Compound, Space group, Functional, Result
monoclinic barium vanadium fluoride BaVF7, "P21/m, #11", r2SCAN shifted to the HSE06 gap, long-wavelength limit of the optical refractive index n∞ 1.71; electronic contribution to the dielectric constant 2.93; refractive index n (λ = 589 nm) 1.75; birefringence Δn at long wavelengths 0.017; birefringence at 589 nm 0.018; Abbe number Vd 29
monoclinic rubidium strontium uranium sulfide Rb3Sr2US6, "C2/m, #12", r2SCAN+rVV10 shifted to the HSE06 gap, long-wavelength limit of the optical refractive index n∞ 2.03; electronic contribution to the dielectric constant 4.12; refractive index n (λ = 589 nm) 2.11; birefringence Δn at long wavelengths 0.047; birefringence at 589 nm 0.060; Abbe number Vd 16
cubic NaBaFeAmO6, "F-43m, #216", r2SCAN+U shifted to the HSE06 gap, long-wavelength limit of the optical refractive index n∞ 2.58; electronic contribution to the dielectric constant 6.65; refractive index n (λ = 589 nm) 2.57; direct-transition absorption onset at α = 1 × 10⁴ cm⁻¹ 1.79 eV; theoretical absorption edge offset above Eg 0.18 eV; direct-transition absorption onset at α = 10 × 10⁴ cm⁻¹ 1.82 eV
BaCaAsH, P63mc, r2SCAN+rVV10 shifted to the HSE06 gap, long-wavelength limit of the optical refractive index n∞ 2.40; electronic contribution to the dielectric constant 5.74; refractive index n (λ = 589 nm) 2.69; birefringence Δn at long wavelengths 0.068; birefringence at 589 nm 0.079; direct-transition absorption onset at α = 1 × 10⁴ cm⁻¹ 2.46 eV
Zn2FeSbO6, R3, r2SCAN+U shifted to the HSE06 gap, long-wavelength limit of the optical refractive index n∞ 2.07; electronic contribution to the dielectric constant 4.28; refractive index n (λ = 589 nm) 2.13; birefringence Δn at long wavelengths 0.033; birefringence at 589 nm 0.034; Abbe number Vd 21
monoclinic C16H12Cl4N2, "P21/c, #14", r2SCAN+rVV10 shifted to the HSE06 gap, long-wavelength limit of the optical refractive index n∞ 1.93; electronic contribution to the dielectric constant 3.71; refractive index n (λ = 589 nm) 2.07; birefringence Δn at long wavelengths 0.417; birefringence at 589 nm 0.575; Abbe number Vd 6.3
triclinic KLiS2O7, "P-1, #2", r2SCAN shifted to the HSE06 gap, long-wavelength limit of the optical refractive index n∞ 1.56; electronic contribution to the dielectric constant 2.45; refractive index n (λ = 589 nm) 1.57; birefringence Δn at long wavelengths 0.010; birefringence at 589 nm 0.011; Abbe number Vd 83
tetragonal bismuth orthoniobate, "I41/a, #88", r2SCAN shifted to the HSE06 gap, long-wavelength limit of the optical refractive index n∞ 2.35; electronic contribution to the dielectric constant 5.53; refractive index n (λ = 589 nm) 2.44; birefringence Δn at long wavelengths 0.106; birefringence at 589 nm 0.130; Abbe number Vd 22
tetragonal Na2VPN4, "I-4, #82", r2SCAN shifted to the HSE06 gap, long-wavelength limit of the optical refractive index n∞ 2.34; electronic contribution to the dielectric constant 5.49; refractive index n (λ = 589 nm) 2.51; birefringence Δn at long wavelengths 0.023; birefringence at 589 nm 0.048; Abbe number Vd 9.7
triclinic C30H28O4S4, "P-1, #2", r2SCAN+rVV10 shifted to the HSE06 gap, long-wavelength limit of the optical refractive index n∞ 1.85; electronic contribution to the dielectric constant 3.43; refractive index n (λ = 589 nm) 1.92; birefringence Δn at long wavelengths 0.289; birefringence at 589 nm 0.342; Abbe number Vd 18
monoclinic lithium protactinium tin sulfide Li3PaSn2S6, "C2/m, #12", r2SCAN shifted to the HSE06 gap, long-wavelength limit of the optical refractive index n∞ 2.70; electronic contribution to the dielectric constant 7.28; refractive index n (λ = 589 nm) 2.99; birefringence Δn at long wavelengths 0.288; birefringence at 589 nm 0.402; direct-transition absorption onset at α = 1 × 10⁴ cm⁻¹ 2.33 eV